First-principles data

La3SbTe2 (Immm, orthorhombic) / derived from VASP (r2SCAN) and from the RPA on formation and cohesion (on r2SCAN's orbitals) / disagreement between the RPA's formation energy and the functional's 0.159 eV per atom